Within DFT (r2SCAN), Ca2N/Si(111) is found to have an interfacial energy of -0.03 J m-2.
Within DFT (r2SCAN), trigonal YZn4Ge2 (space group P-3m1) is found to have a net magnetization of 0.0 Bohr magnetons per atom.